Computed values

| Compound | Symmetry | Method | Total spin moment [μB/formula unit] |
|---|---|---|---|
| TiRuSn | F-43m, No. 216 | DFT-PBE | 0.00 |
| plutonium trichloride (PuCl3) | P6_3/m, No. 176 | DFT (r2SCAN) | 5.0 |
| LaCrO3 | R-3c | DFT (r2SCAN) | 0.00 |
| BeB2C2 | Pmc2_1, No. 26 | DFT (r2SCAN) | 0.00 |
| Y3ScO6 | R-3, No. 148 | DFT (r2SCAN) | 0.00 |
| VSbP | P1, No. 1 | r2SCAN+rVV10 | 0.10 |
| FrPt(SO4)2 | P-1 | DFT (r2SCAN) | 0.00 |
| BaSr | Pm-3m | DFT (r2SCAN) | 0.00 |